First-principles data

Cr3Si-type Mo₃Pt | r²SCAN+rVV10 | shear modulus μ 94 GPa | E 253 GPa
strontium lanthanum silver selenide SrLaAgSe₃ in P2₁/m | r²SCAN+rVV10 | shear modulus μ 18.1 GPa | E 46.4 GPa | Poisson ratio 0.28 | theoretical density 5.74 g/cc | incompressibility K 27.7 GPa | universal anisotropy index (5G_V/GR + KV/KR − 6) 2.9
barium cadmium sulfide Ba₂CdS₃ in Pnma | r²SCAN+rVV10 | shear modulus μ 26.1 GPa | E 66.1 GPa | Poisson ratio 0.27 | theoretical density 4.80 g/cc | incompressibility K 47.3 GPa | universal anisotropy index (5G_V/GR + KV/KR − 6) 0.13
Tm3RhO6 in R-3 | r2SCAN | shear modulus μ 60 GPa | E 162 GPa
CaS2O7 in P-1 | r2SCAN | shear modulus μ 10.5 GPa | E 27.1 GPa | Poisson ratio 0.29 | theoretical density 2.13 g/cc | incompressibility K 14.9 GPa | universal anisotropy index (5G_V/GR + KV/KR − 6) 5.9
Co1 O5 P1 Zn1 in P1̄ | r²SCAN+U | shear modulus μ 57.9 GPa | E 149 GPa | Poisson ratio 0.29 | theoretical density 4.51 g/cc | incompressibility K 113 GPa | universal anisotropy index (5G_V/GR + KV/KR − 6) 0.46
hafnium titanium nitride HfTi₂N₃ in P3̄m1 | r2SCAN | shear modulus μ 186 GPa | E 456 GPa
C₃H₁₀CdCl₃N in Pnma | r²SCAN+rVV10 | shear modulus μ 8.0 GPa | E 20.5 GPa | Poisson ratio 0.28 | theoretical density 2.24 g/cc | incompressibility K 15.5 GPa | universal anisotropy index (5G_V/GR + KV/KR − 6) 0.39
Cs1 Cu1 S1 Se2 Zr1 in Cmcm | r2SCAN | shear modulus μ 26 GPa | E 63 GPa
Ti-V-Co compound Ti₄VCo₃ in Pmmm | r2SCAN | shear modulus μ 79.1 GPa | E 200 GPa | Poisson ratio 0.26 | theoretical density 6.27 g/cc | incompressibility K 141 GPa | universal anisotropy index (5G_V/GR + KV/KR − 6) 0.01
Ba7Zr(BO3)6 in R-3 | r2SCAN | shear modulus μ 30.2 GPa | E 77.2 GPa | Poisson ratio 0.28 | theoretical density 4.82 g/cc | incompressibility K 56.3 GPa | universal anisotropy index (5G_V/GR + KV/KR − 6) 0.19
CoNi in Fd-3m | r2SCAN | shear modulus μ 84 GPa | E 223 GPa; vs lab value: CoNi (fcc, Fm-3m): shear modulus = 69.6 GPa, Young's modulus = 183.4 GPa (tensile test)
As4 Si2 Sr3 in C2/c | r²SCAN+rVV10 | shear modulus μ 33.0 GPa | E 80.6 GPa | Poisson ratio 0.22 | theoretical density 4.27 g/cc | incompressibility K 48.3 GPa | universal anisotropy index (5G_V/GR + KV/KR − 6) 0.59
TaNb4W4 in I4/mmm | r2SCAN | shear modulus μ 63 GPa | E 172 GPa
Cr1 S2 Sb1 in R3̄m | r2SCAN | shear modulus μ 25.7 GPa | E 69.5 GPa | Poisson ratio 0.35 | theoretical density 4.70 g/cc | incompressibility K 75.6 GPa | universal anisotropy index (5G_V/GR + KV/KR − 6) 4.4
Sc-Zr-Fe-Rh compound ScZrFeRh in P4mm | r2SCAN | shear modulus μ 64.5 GPa | E 167 GPa | Poisson ratio 0.30 | theoretical density 7.45 g/cc | incompressibility K 137 GPa | universal anisotropy index (5G_V/GR + KV/KR − 6) 0.22
aluminum fluoride AlF₃ in P4/nmm | r2SCAN | shear modulus μ 78 GPa | E 191 GPa
Er2Cu2In in P4/mbm | r2SCAN | shear modulus μ 37.2 GPa | E 96.8 GPa | Poisson ratio 0.30 | theoretical density 9.45 g/cc | incompressibility K 81.8 GPa | universal anisotropy index (5G_V/GR + KV/KR − 6) 0.30
As1 Cu1 Ni1 O4 in Cmcm | r²SCAN+U | shear modulus μ 54 GPa | E 144 GPa
La2WO6 in C2/c | r2SCAN | shear modulus μ 49.3 GPa | E 128 GPa | Poisson ratio 0.30 | theoretical density 7.00 g/cc | incompressibility K 106 GPa | universal anisotropy index (5G_V/GR + KV/KR − 6) 0.27
Zn3CoAl8O16 in P-4m2 | r²SCAN+U | shear modulus μ 107 GPa | E 276 GPa | Poisson ratio 0.28 | theoretical density 4.57 g/cc | incompressibility K 212 GPa | universal anisotropy index (5G_V/GR + KV/KR − 6) 0.75
Ca-Rh-Al compound Ca₂Rh₂Al in Immm | r2SCAN | shear modulus μ 34 GPa | E 89 GPa
I1 O3 Th1 Y1 in P4/nmm | r2SCAN | shear modulus μ 29 GPa | E 71 GPa
magnesium palladium antimonide Mg₃Pd₄Sb in R3̄m | r2SCAN | shear modulus μ 39.5 GPa | E 106 GPa | Poisson ratio 0.34 | theoretical density 7.87 g/cc | incompressibility K 112 GPa | universal anisotropy index (5G_V/GR + KV/KR − 6) 1.8
Ni(OH)2 in P-3m1 | r²SCAN+U+rVV10 | shear modulus μ 46 GPa | E 115 GPa
Ca-Mg-Ag compound CaMg₄Ag₂ in P4₂/mnm | r2SCAN | shear modulus μ 20.4 GPa | E 53.3 GPa | Poisson ratio 0.31 | theoretical density 3.69 g/cc | incompressibility K 45.9 GPa | universal anisotropy index (5G_V/GR + KV/KR − 6) 1.3
CaCo4(TeO3)4Cl2 in C2/c | r²SCAN+U+rVV10 | shear modulus μ 22.0 GPa | E 56.4 GPa | Poisson ratio 0.28 | theoretical density 4.88 g/cc | incompressibility K 37.8 GPa | universal anisotropy index (5G_V/GR + KV/KR − 6) 1.7
C₂₄H₃₄N₂O₂Si₂ in P1̄ | r²SCAN+rVV10 | shear modulus μ 4.7 GPa | E 12.5 GPa | Poisson ratio 0.32 | theoretical density 1.28 g/cc | incompressibility K 11.0 GPa | universal anisotropy index (5G_V/GR + KV/KR − 6) 2.1
titanium tin oxide Ti₅Sn₃O in P6₃/mcm | PBEsol | shear modulus μ 75 GPa | E 188 GPa
FeIrO4 in Cmmm | r2SCAN | shear modulus μ 92 GPa | E 242 GPa
Mo-Co-Ni compound Mo₂CoNi in Pmm2 | r2SCAN | shear modulus μ 87.8 GPa | E 234 GPa | Poisson ratio 0.34 | theoretical density 9.95 g/cc | incompressibility K 237 GPa | universal anisotropy index (5G_V/GR + KV/KR − 6) 1.7
CrNi4 in I4/m | r2SCAN | shear modulus μ 101 GPa | E 260 GPa | Poisson ratio 0.28 | theoretical density 8.81 g/cc | incompressibility K 200 GPa | universal anisotropy index (5G_V/GR + KV/KR − 6) 0.99